DFT results

- rhombohedral Mo2CdAs2 [R-3]: r²SCAN+rVV10 total spin moment 0.00 μB per formula unit
- monoclinic In2W3N6 [Cm]: r2SCAN meta-GGA net moment 0.00 μB/formula unit
- tetragonal PrTa2Si2C [P4/mmm]: r2SCAN meta-GGA (remark: 4f moments left out) total spin moment 0.00 μB/formula unit
- orthorhombic MnFe3Pt2Pd2 [Pmmm]: DFT (PBEsol) (remark: another spin order may be lower) total spin moment per formula unit 13.20 μB
- tetragonal Ag6GeO4(SO4) [I4_1/amd]: r²SCANh magnetic moment per formula unit 0.00 μB
- orthorhombic RbBaAuO2 [Cmcm]: r2SCAN meta-GGA total magnetic moment per formula unit 0.00 μB
- rhombohedral Ta3Nb4Co6 [R-3m]: r2SCAN meta-GGA magnetic moment 0.00 μB/formula unit
- tetragonal MnFe2Ni [I4/mmm]: DFT (PBEsol) (remark: doubtful) magnetic moment 1.90 μB per formula unit
- rhombohedral TaW2Mo3Co7 [R3m]: r2SCAN meta-GGA (remark: another spin order may be lower) total magnetic moment 10.24 μB/formula unit
- Cu3Si2Te2O13 [P2/m]: r²SCAN+D4 (remark: the magnetic order is undecided) magnetic moment 0.00 μB/formula unit
- rhombohedral Sb8Te [R3]: r²SCAN+D4 total magnetic moment 0.00 μB per formula unit
- cubic LiY6S8 [Fm-3m]: r2SCAN meta-GGA net moment 0.00 μB per formula unit
- orthorhombic Co6CuAg2Al6 [Fmmm]: BEEF-vdW (remark: another spin order may be lower) total spin moment 6.87 μB per formula unit
- monoclinic chromium(II,III) fluoride (Cr2F5) [C2/c]: r2SCAN meta-GGA magnetic moment per formula unit 7.0 μB
- trigonal SrRhAsO6 [P312]: r2SCAN meta-GGA total magnetic moment 0.00 μB per formula unit
- gamma-copper(I) bromide [F-43m]: HSE06+D3 total magnetic moment per formula unit 0.00 μB
- Fe2Au3Ni3 [Pmmm]: DFT (PBEsol) (remark: another spin order may be lower) net magnetic moment 7.92 μB/formula unit
- rhombohedral Ca3La3In2 [R-3m]: r2SCAN meta-GGA total magnetic moment 0.00 μB/formula unit
- tetragonal Mn3CoFe6Ni6 [I4mm]: HSE06 hybrid DFT (remark: another spin order may be lower) total magnetic moment per formula unit 35.32 μB
- tetragonal CsMn4SbP2 [P4mm]: r²SCAN+rVV10 net moment 0.00 μB/formula unit
- hexagonal TiRuP [P-62m]: r²SCAN+rVV10 magnetic moment per formula unit 0.00 μB
- Y2FeAg [P4/mmm]: MVS (remark: another spin order may be lower) net moment 1.66 μB/formula unit
- rhombohedral CaSc3O2N2 [R-3m]: r2SCAN meta-GGA total magnetic moment per formula unit 0.00 μB
- MnRhGe [Ima2]: DFT (PBE) total magnetic moment 3.85 μB per formula unit
- hexagonal ErZn3P3 [P6_3/mmc]: r2SCAN meta-GGA (remark: 4f moments left out) net moment 0.00 μB per formula unit
- orthorhombic Tb3Ni6Sn5 [Immm]: r2SCAN meta-GGA (remark: 4f moments left out) total magnetic moment per formula unit 0.00 μB
- cubic Ba2ErPO6 [Fm-3m]: r2SCAN meta-GGA (remark: another spin order may be lower) magnetic moment 3.0 μB/formula unit
- tetragonal ZrPt5GaAl [I4mm]: r2SCAN meta-GGA net moment per formula unit 0.00 μB
- Co2Si [Pnma]: r²SCANh (remark: in its own antiferromagnetic order) magnetic moment per formula unit 0.00 μB
- orthorhombic CuAl2PN4 [Pmc2_1]: r2SCAN meta-GGA net moment 0.00 μB per formula unit
- Ta2CoAl8 [P4/mmm]: r2SCAN meta-GGA magnetic moment per formula unit 0.00 μB
- monoclinic KCoGe2O6 [C2/c]: r2SCAN meta-GGA net magnetic moment 0.00 μB per formula unit